Calculated properties

At the PBEsol level, MgHgS$_{2}$ (P3m1, No. 156) shows a volumetric mass density of 5.003 g/cm^3, an average nearest-neighbour interatomic distance of 2.479 Å, an a-axis lattice constant of 4.098 Å, a c of 6.596 Å and a mean Mg-site bond distance (CN = 4) of 2.462 Å.

At the vdW-DF3-opt2 level, SrCl$_{2}$ (P-3m1, No. 164) shows a magnetic moment per atom of 0.00 μB/atom.

According to r²SCAN, MnCo$_{3}$S$_{8}$ (R-3, No. 148) has a magnetic moment per atom of 0.67 μB/atom.

At the r²SCAN level, AuNi$_{4}$Lu (F-43m, No. 216) shows a max. atomic moment of 0.39 Bohr magnetons, a magnetization of 0.19 T, an absolute value of the spin polarization at E$_{F}$ of 66 % and a lowest energy among non-FM spin configurations, referenced to FM of 6 meV per magnetic atom.

At the r2SCAN+rVV10 level, Th$_{2}$PtNCl (P-3m1, No. 164) shows a formation enthalpy of -1.66 eV per atom.

According to PBEsol, B$_{2}$NP (P-4m2, No. 115) has a K$_{0}$ of 237 GPa.

At the r2SCAN+rVV10 level, LiZnSb (F-43m) shows a volume per atom of 21.0 Å^3/atom.

According to r²SCAN, LaKTe$_{2}$ (R-3m, No. 166) has an optical dielectric constant calculated with r2SCAN of 5.66.